Computed values

| Compound | Space group | Method | Result |
|---|---|---|---|
| WMoRuIr5 | Pmm2 | PET-OMAD-S (machine-learned potential) | G_Hill 215.5 GPa; isotropic Young's modulus in the Voigt–Reuss–Hill (VRH) scheme 533.4 GPa; ν_H 0.237; v_L (polycrystal) 5.648 km/s; polycrystalline shear wave velocity 3.314 km/s; θ_D^el 451.7 K |
| rhombohedral YAlO₃ (yttrium aluminum oxide) | R3̄ | PET-OMat-S (machine-learned potential) | G_Hill 93.49 GPa; isotropic Young's modulus in the Voigt–Reuss–Hill (VRH) scheme 236.9 GPa; second-order elastic constant C11 309.0 GPa; second-order elastic constant C12 145.1 GPa; second-order elastic constant C13 82.89 GPa; second-order elastic constant C33 293.8 GPa |
| monoclinic AlCu₂InO₁₆W₄ | C2 | PET-MAD-S 1.6 (machine-learned potential) | G_Hill 51.79 GPa; isotropic Young's modulus in the Voigt–Reuss–Hill (VRH) scheme 137.2 GPa; maximum zone-centre phonon frequency ω_max of the modelled cell 859.1 cm⁻¹; excess enthalpy over a mechanical mixture of C2/c CuInW₂O₈ and C2/c CuAlW₂O₈ 11.68 meV/atom; ν_H 0.325; v_L (polycrystal) 5.041 km/s |
| monoclinic Lu₃N₂O₃Sc | Cm | SevenNet-l3i5 (machine-learned potential) | G_Hill 49.79 GPa; isotropic Young's modulus in the Voigt–Reuss–Hill (VRH) scheme 131.0 GPa; maximum zone-centre phonon frequency ω_max of the modelled cell 699.6 cm⁻¹; excess enthalpy over a mechanical mixture of C2/m Lu₄N₂O₃ and C2/m Sc₄N₂O₃ -6.444 meV/atom; ν_H 0.315; v_L (polycrystal) 4.700 km/s |
| orthorhombic BaSrSi (barium strontium silicide) | Pnma | PET-OMAD-S (machine-learned potential) | G_Hill 15.93 GPa; isotropic Young's modulus in the Voigt–Reuss–Hill (VRH) scheme 39.96 GPa; ν_H 0.254; v_L (polycrystal) 3.441 km/s; polycrystalline shear wave velocity 1.976 km/s; θ_D^el 201.1 K |
| Ba4LiAg3P4 | Imm2 | MACE-MPA-0 (machine-learned potential) | G_Hill 29.98 GPa; isotropic Young's modulus in the Voigt–Reuss–Hill (VRH) scheme 74.96 GPa; maximum zone-centre phonon frequency ω_max of the modelled cell 324.4 cm⁻¹; excess enthalpy over a mechanical mixture of P63/mmc BaAgP and P63/mmc BaLiP -0.592 meV/atom; ν_H 0.250; v_L (polycrystal) 4.113 km/s |
| cubic F₆LiNRb₂ | Fm3̄m | DFT (LDA) | G_Hill 28.20 GPa; isotropic Young's modulus in the Voigt–Reuss–Hill (VRH) scheme 73.55 GPa; second-order elastic constant C11 81.11 GPa; second-order elastic constant C12 53.39 GPa; second-order elastic constant C44 45.20 GPa |
| monoclinic Ta-Nb-Mo-W compound Ta₂Nb₄Mo₅W | Cm | SevenNet-l3i5 (machine-learned potential) | G_Hill 44.43 GPa; isotropic Young's modulus in the Voigt–Reuss–Hill (VRH) scheme 125.0 GPa; maximum zone-centre phonon frequency ω_max of the modelled cell 230.9 cm⁻¹; excess enthalpy over a mechanical mixture of P2/m TaNb₂Mo₃ and P2/m TaNb₂W₃ 2.832 meV/atom; ν_H 0.407; v_L (polycrystal) 5.000 km/s |